Calculated properties

C13H12O2S2 (P-1) | r2SCAN+rVV10 | per-atom electron population of the occupied S(3p) states 2.7 | band center ε_3p − E_VBM of occupied S states -5.04 eV
C2H3Cd2N3O5S (C2/c) | r2SCAN+rVV10 | per-atom electron population of the occupied N(2p) states 3.6 | band center ε_2p − E_VBM of occupied N states -3.67 eV | per-atom electron population of the occupied H(1s) states 0.6 | band center ε_1s − E_VBM of occupied H states -6.09 eV | per-atom electron population of the occupied S(3p) states 1.2 | band center ε_3p − E_VBM of occupied S states -6.29 eV
C16H16ClMnN2O3 (P21) | r2SCAN+rVV10 | per-atom electron population of the occupied C(2p) states 2.8 | band center ε_2p − E_VBM of occupied C states -5.59 eV | per-atom electron population of the occupied O(2p) states 4.8 | band center ε_2p − E_VBM of occupied O states -4.92 eV | per-atom electron population of the occupied Cl(3p) states 5.7 | band center ε_3p − E_VBM of occupied Cl states -1.69 eV
cesium rubidium sulfide CsRbS2 (Pnma) | r2SCAN+rVV10 | per-atom electron population of the occupied Cs(5p) states 6.0 | band center ε_5p − E_VBM of occupied Cs states -8.42 eV | per-atom electron population of the occupied Rb(4p) states 6.0 | band center ε_4p − E_VBM of occupied Rb states -10.85 eV | per-atom electron population of the occupied S(3p) states 4.9 | band center ε_3p − E_VBM of occupied S states -1.99 eV